Computed values

Task: estimate the PET-OMat-S (machine-learned potential) result for ZrHfCoFeMn2Si4 in P2, #3.
Answer: cell volume V 140.3 Å³ and number of formula units Z 1

Q: What does PBE+D3(BJ) give for LiC in Immm, #71?
A: The cell volume V is 89.05 Å³, the number of formula units Z is 4 and the volume per atom is 11.13 Å³.

Task: estimate the PBEsol result for Ru2Pt in C2/c.
Answer: cell volume V 166.4 Å³ and number of formula units Z 4

Task: estimate the r2SCAN+rVV10 result for Ba2TiS4 in I4/mmm.
Answer: cell volume V 353.4 Å³ and number of atoms in the cell 14